Calculated properties

compound & space group & system & method & remark & result \\
\hline
antiferroelectric lead zirconate & - & $\mathrm{Tl_{Pb}}$, Wyck. 4h, x/a = 0.19, y/b = 0.12, z/c = 0.5 & r2SCAN with HSE06 band edges & - & E(+/-) - E$_{VBM}$ 0.99 eV; E$_{CBM}$ - E(+/-) 2.86 eV \\
LiGaSi$_2$O$_6$ clinopyroxene & C2/c, monoclinic & $\mathrm{Li_{Ga}}$ & DFT-HSE06 & The perfect crystal gains by a distortion that a defect or a carrier set off in another calculation, so it is probably unstable at 0 K, and these numbers are for the undistorted form & E(+/0) - E$_{VBM}$ 0.36 eV; E$_{CBM}$ - E(+/0) 6.16 eV; E(0/-) - E$_{VBM}$ 0.80 eV; E$_{CBM}$ - E(0/-) 5.72 eV; E(-/2-) - E$_{VBM}$ 1.82 eV; E$_{CBM}$ - E(-/2-) 4.70 eV \\
CdTe & P6422 & Y on Cd's site & DFT-HSE06 & - & E(+/0) - E$_{VBM}$ 0.92 eV; E$_{CBM}$ - E(+/0) 0.00 eV \\
Ca$_2$BiGaO$_6$ & P2$_1$/c, monoclinic & $\mathrm{V_{Ca}}$ & r2SCAN with HSE06 band edges & - & E(4+/3+) - E$_{VBM}$ 0.35 eV; E$_{CBM}$ - E(4+/3+) 2.39 eV; E(3+/2+) - E$_{VBM}$ 0.42 eV; E$_{CBM}$ - E(3+/2+) 2.33 eV; E(2+/2-) - E$_{VBM}$ 1.51 eV; E$_{CBM}$ - E(2+/2-) 1.23 eV \\